First-principles data

Ca2PtIn (Amm2)
functional: r²SCAN
E_form: -0.72 eV atom⁻¹

RhPd3Si8 (Pm-3m)
functional: r²SCAN
E_form: -0.25 eV atom⁻¹